First-principles data

According to SevenNet-l3i5 (machine-learned potential), Nb4Co3PtGe4 in Pm has a volume of the unit cell (Z = 1) of 177.6 Å³ and a volume per atom of 14.80 Å³.
According to r2SCAN+rVV10, C11H6ClN4O3Re in P-1 has a volume of the unit cell (Z = 2) of 602.2 Å³.
At the DFT-PBEsol level, NbMoIr6 in P-6m2 shows a volume of the unit cell of 115.4 Å³ and a number of formula units Z of 1.
At the DFT-r2SCAN level, cubic Mg2Si shows a volume of the unit cell (12 atoms) of 254.6 Å³ and a volume per atom of 21.22 Å³.
At the DFT-PBEsol level, Zn6Te5Se in C2/m shows a volume of the unit cell (Z = 2) of 527.1 Å³.
According to DFT-PBE, Ba2BiNbO6 in P4/mmm has a volume of the unit cell (10 atoms) of 161.8 Å³.
At the DFT-PBEsol level, K4LiAg3Se4 in I-42m shows a volume of the unit cell of 596.6 Å³ and a number of atoms in the cell of 24.
At the DFT-PBEsol level, K6CTe in C2/m (remark: doubtful) shows a volume of the unit cell (Z = 2) of 725.8 Å³ and a volume per atom of 45.36 Å³.
At the DFT-PBEsol level, Pb2SnSSe2 in Imm2 shows a volume of the unit cell of 321.6 Å³ and a number of atoms in the cell of 12.
At the MACE-MPA-0 (machine-learned potential) level, Rb2CuSbBr6 in P-3m1 shows a volume of the unit cell of 347.9 Å³ and a number of atoms in the cell of 10.
At the DFT-HSE06 level, the calcium neodymium aluminum oxide CaNdAlO4 in Cmmm shows a volume of the unit cell (Z = 4) of 327.6 Å³ and a volume per atom of 11.70 Å³.
According to DFT-PBEsol, the lanthanum rhodium arsenide LaRhAs in I41md has a volume of the unit cell (Z = 4) of 256.6 Å³ and a volume per atom of 21.38 Å³.